Calculated properties

| Formula | Symmetry | Theory | Magnetic moment per formula unit [μB] |
|---|---|---|---|
| tetragonal Ba2O4Po | I4/mmm | r2SCAN+rVV10 | 0.00 |
| tetragonal CoNi5 | P4/mmm | PBEsol | 4.72 |